DFT-HSE06 predicts that interstitial Cl in amorphous Si3N4 (mean over sites) (remark: this method failed its lab check in oxides; a learned potential made the glass) has an effective correlation energy U for charge state 0 of -0.01 eV.
DFT-HSE06 predicts that a substitutional Os impurity at the Mg site (Os_{Mg}) in O57.14Al28.57Mg14.29 glass (site-averaged) (remark: this method failed its lab check; a learned potential made the glass) has an effective correlation energy U for charge state +2 of 1.14 eV, an effective correlation energy U for charge state +1 of 1.20 eV and an effective correlation energy U for charge state 0 of 1.07 eV.
DFT-HSE06 gives an Au interstitial defect (Au_{i}) in O66.67Ti33.33 glass (site-averaged) (remark: this method failed its lab check; a learned potential made the glass; only 1 of 6 sites gave a value) an effective correlation energy U for charge state +1 of 2.34 eV and an effective correlation energy U for charge state 0 of -0.53 eV.
DFT-HSE06 predicts that a substitutional W impurity at the Nb site (W_{Nb}) in O71.43Nb28.57 glass (site-averaged) (remark: this method failed its lab check; a learned potential made the glass; only 1 of 6 sites gave a value) has an effective correlation energy U for charge state -1 of -0.30 eV.
DFT-HSE06 predicts that a N interstitial defect (N_{i}) in O60In40 glass (site-averaged) (remark: this method failed its lab check; a learned potential made the glass) has an effective correlation energy U for charge state 0 of 0.19 eV, an effective correlation energy U for charge state -1 of 0.24 eV and an effective correlation energy U for charge state -2 of -0.55 eV.
DFT-HSE06 gives a C interstitial defect (C_{i}) in O66.67Zr33.33 glass (site-averaged) (remark: this method failed its lab check; a learned potential made the glass) an effective correlation energy U for charge state -3 of -1.45 eV.